rhombohedral In2GaAlO6 [R3, no. 146] by DFT (PBE) -> volume of the conventional unit cell (hexagonal axes) 331.2 Å³, number of atoms in the cell 30
tetragonal BaAl2HfO6 [P4/mmm, no. 123] by MACE-MPA-0 (machine-learned potential) -> cell volume V (10 atoms) 108.4 Å³
tetragonal YSbO2F2 [P-4m2, no. 115] by r2SCAN meta-GGA -> unit cell volume (6 atoms) 81.56 Å³
orthorhombic CsFe2F7 [Pmma, no. 51] by r2SCAN+U -> cell volume V (20 atoms) 313.6 Å³
orthorhombic CoNi [Pmma, no. 51] by EAM (force field) -> cell volume (4 atoms) 44.17 Å³
Zn4SeS3 [P-43m] by r2SCAN meta-GGA -> cell volume V 162.6 Å³, number of formula units Z 1
trigonal CdZnSSe [P3m1, no. 156] by rSCAN -> volume of the conventional unit cell 192.2 Å³, number of formula units Z 2
orthorhombic Ga2B4AsSb5 [Pmm2, no. 25] by r2SCAN meta-GGA -> unit cell volume (Z = 1) 246.5 Å³, volume per atom 20.54 Å³
inverse spinel CuFe2O4 [Imma, no. 74] by r2SCAN+rVV10 -> cell volume (Z = 4) 290.1 Å³
monoclinic Sc2Zr2O7 [C2/m, no. 12] by MACE-MPA-0 (machine-learned potential) -> unit-cell volume 334.1 Å³, number of atoms in the cell 22
triclinic Mg3ScAl5Si3N12 [P1, no. 1] by r2SCAN meta-GGA -> unit-cell volume (Z = 1) 258.7 Å³, volume per atom 10.78 Å³
tetragonal Ga4PBi2Sb [I-42m, no. 121] by PET-MAD-S 1.6 (machine-learned potential) -> unit cell volume (16 atoms) 446.9 Å³, volume per atom 27.93 Å³
PbCuAgGeS3Se [P1] by PET-OMat-S (machine-learned potential) -> unit cell volume (8 atoms) 188.3 Å³, volume per atom 23.54 Å³
Ba2LaSbO6 [C2/m] by DFT (PBE) -> volume of the conventional unit cell 330.2 Å³, number of atoms in the cell 20
β-BeO by SevenNet-l3i5 (machine-learned potential) -> cell volume V (8 atoms) 58.36 Å³
orthorhombic Ti3Rh6Sn2Ge [Immm, no. 71] by r2SCAN meta-GGA -> volume of the unit cell (Z = 2) 361.2 Å³